Simulation summary

According to GGA-PBEsol, tetragonal Ti-Mo-Al compound Ti3MoAl2 (space group No. 123) has a unit cell volume (Z = 1) of 94.36 Å³.
According to GGA-PBE, orthorhombic Sr-Sn compound SrSn4 (space group No. 63) has a unit cell volume (Z = 4) of 601.8 Å³ and a volume per atom of 30.09 Å³.
According to r2SCAN+rVV10, monoclinic Ga2Se2S (space group No. 9) has a unit-cell volume of 473.4 Å³ and a number of formula units Z of 4.
According to GGA-PBE, Ge-I has a cell volume V (8 atoms) of 193.5 Å³.